* Fe2W2O9 in Cmc21: r2SCAN+U E(trial's own order) − E(lowest order found, collinear or not) 15.0 meV per magnetic atom, energy lowering due to spin noncollinearity with the structure frozen 17.2 meV per magnetic atom, relative spin angle θ for the closest neighbors that are not collinear 120 °, noncollinear (NCL) energy gain ΔE vs. the lowest collinear (CL) state 14.1 meV per magnetic atom, noncoplanar energy gain ΔE vs. the lowest collinear or coplanar spin arrangement 0.0 meV per magnetic atom, stabilisation of the most favourable collinear or non-collinear magnetic structure with respect to FM 187 meV per magnetic atom